Formula, Space group, Case, Functional, Remark, Result
Li4Co5SnO12, C2/m, -, r2SCAN+U, -, effective mass of holes in the b direction 4.0 mₑ; hole effective mass at 3 degrees from the crystallographic a direction 12 mₑ
CuAu4Zn4, I4/mmm, -, DFT (r2SCAN), -, "lightness in the CIE L*a*b* color space 89; CIELAB a* (+ red, − green) 0.00; b* coordinate in CIELAB colour space 9; chroma in the CIE L*a*b* colour space 9"
TiNiSb (331), "F-43m, No. 216", -, DFT (r2SCAN), -, specific surface energy 1.23 J/m^2
melilite-type Er2Be2GeO7, -, calculated at 300 K, DFT (r2SCAN), -, wavenumber below which vibrational modes carry 50% of the heat current 50 cm⁻¹; wavenumber below which vibrational modes carry 90% of the heat current 176 cm⁻¹
hexagonal La2O3, "P-3m1, No. 164", calculated at 300 K, DFT (r2SCAN), -, lattice thermal conductivity κ_L in the a direction 3.9 W/(m K); lattice thermal conductivity along the b axis 3.9 W/(m K); lattice thermal conductivity κ_l in the c direction 3.9 W/(m K)
AuBi2As, "R3m, No. 160", -, r2SCAN+rVV10, -, Fermi-level density of states g(E_F) in the presence of SOC 0.37 per eV per atom
Fe2Ni, "Cmcm, No. 63", -, r2SCAN+SOC, -, magnetic polarization J (spin only) 2.19 T
CsYCoBr6, C2, -, r2SCAN+U+rVV10, -, cesium 5p occupation number per atom 6.0; occupied Cs 5p band center relative to the valence band maximum -6.65 eV; yttrium 4d occupation number per atom 1.6; cobalt 3d occupation number per atom 7.3; occupied Co 3d band center relative to the valence band maximum -3.13 eV; bromine 4p occupation number per atom 5.5
Fr2KYAt6, "Fm-3m, No. 225", -, r2SCAN+rVV10, -, ΔE_f -1.44 eV per atom
RhSn2, "Cmce, No. 64", -, DFT (r2SCAN), -, D(E_F) 0.29 per eV per atom
K3GdV2O8, "P21/m, No. 11", -, DFT (r2SCAN), -, K-projected ⟨ω_ph⟩ 125 cm⁻¹; Gd-projected ⟨ω_ph⟩ 123 cm⁻¹; V-projected ⟨ω_ph⟩ 429 cm⁻¹; O-projected ⟨ω_ph⟩ 402 cm⁻¹
HNiSe2, "Pmn21, No. 31", -, PBEsol+DMFT, -, largest local d moment surviving at long times in the paramagnet 0.076 μ_B; max. d-shell μ_inst 1.018 μ_B; effective mass enhancement 1.165
ZrSe2, I4/m, -, r2SCAN+rVV10 shifted to the HSE06 gap, -, "calculated absorption threshold measured from the band-gap energy 0.15 eV; E_onset (direct absorption, α = 10/μm) 1.93 eV; direct contribution to the absorption coefficient at 589 nm 14 per μm; photovoltaic efficiency limit of a 0.5 μm film from direct optical transitions 28.4 %"
K2Sb2TeS3, "P1, No. 1", -, r2SCAN+rVV10, -, V/N 31.7 Å³ per atom
BaScPuO6, "P-31c, No. 163", -, r2SCAN+U, -, distance to the convex hull 76 meV atom⁻¹; calculated density 5.80 g/cm^3
oP10-CrB4 (001)/cubic lead sulfide (110), -, -, r2SCAN+rVV10, this method failed a lab check: work of separation, work of separation (WoS) 1.49 J/m^2
CaRhSi, "P4/nmm, No. 129", -, PBEsol+DMFT, -, largest local d moment surviving at long times in the paramagnet 0.033 μ_B; max. d-shell μ_inst 1.138 μ_B; effective mass enhancement 1.025
CaPt2Ga2, "P4/nmm, No. 129", -, DFT (r2SCAN), -, absorption cross section per unit volume of a small sphere in water from 400 to 700 nm 26 μm²/μm³; absorption cross section per unit volume of a small sphere in water from 700 to 1350 nm 4.3 μm²/μm³
SrLa2Cu4Ag2, "Amm2, No. 38", -, PET-OMAD-S (machine-learned potential), doubtful: it relaxed to a cell whose proportions differ from the given one's by over 8%, ΔE_f -0.11 eV per atom
Ba2SiS4, "Pnma, No. 62", -, r2SCAN+rVV10, -, bulk modulus of elasticity 40.9 GPa
TaCuSi, "Pnma, No. 62", -, DFT (r2SCAN), -, shear elastic modulus 108 GPa; E 276 GPa
Ti8In2Sb, C2/m, -, DFT (r2SCAN), -, shear elastic modulus 52.6 GPa; E 136 GPa; ν 0.29; calculated density 6.06 g/cm^3; bulk modulus of elasticity 108 GPa; Ranganathan–Ostoja-Starzewski anisotropy index 2.2
CrTi2O6, C2/m, -, r2SCAN+U, -, ΔE_f -2.81 eV per atom
C12H14FeN4O6, "P-1, No. 2", -, r2SCAN+rVV10, -, average Bader volume per Fe atom 9.2 Å^3; average Bader volume per C atom 8.4 Å^3; average Bader volume per O atom 16.3 Å^3; average Bader volume per N atom 14.4 Å^3; average Bader volume per H atom 5.1 Å^3
AgSnAsTe3, "P21/m, No. 11", -, r2SCAN+rVV10 shifted to the HSE06 gap, -, "static refractive index n(0) 5.35; ε_inf 28.7; index of refraction at 589 nm 4.26; long-wavelength Δn 1.636; birefringence at 589 nm 0.857; E_onset (direct absorption, α = 1/μm) 1.01 eV"
Ba2(NO3)(OH)3, "P-62m, No. 189", n-type carriers, r2SCAN+SOC, "The electrons are so heavy that they may hop rather than move in bands, which the calculation assumes", thermoelectric power (TEP) at 900 K with doping of 1e+18 per cubic centimetre -790 μV K⁻¹; thermoelectric power (TEP) at 900 K with doping of 1e+19 per cubic centimetre -591 μV K⁻¹; thermoelectric power (TEP) at 900 K with doping of 1e+20 per cubic centimetre -393 μV K⁻¹; thermoelectric power (TEP) at 900 K with doping of 1e+21 per cubic centimetre -194 μV K⁻¹
Ga4N3P, "P-43m, No. 215", -, hybrid DFT (HSE06), -, calculated lowest direct bandgap 0.711 eV
Sc2Cr4Co3C3, "C2/c, No. 15", -, DFT (r2SCAN), -, ΔE_f -0.18 eV per atom
Cd5SSe4 (100), "I-4m2, No. 119", film 4.3 angstroms in thickness, hybrid DFT (HSE06), -, average nearest-neighbor distance 2.543 Å; height difference between the highest and lowest nuclei in the film 2.763 Å; shortest nearest-neighbor distance 2.454 Å
Ni3GeAs, "Pmmn, No. 59", -, DFT (r2SCAN), -, unscreened intraband plasma energy 4.47 eV; minimum unscreened ħω_p over polarizations 3.74 eV; lowest volume plasmon energy E_p 19.41 eV; −ε′/ε″ (633 nm) 0.21; solar absorptance α_s (opaque) 42 %; visible light transmittance of a 10 nm film 35 %
amorphous Zn-Sn-Ga-O (cation ratio Zn:Sn:Ga = 64:26:10), -, -, r2SCAN+rVV10, a learned potential made the glass, mass density (ρ) 5.943 g/cm^3; E 110.078 GPa; mean coordination of the cations 4.733; average bond length d_avg 2.010 Å; energy of formation ΔE_f -1.677 eV per atom
iridarsenite (IrAs2), -, -, r2SCAN0, -, ΔE_f -0.73 eV per atom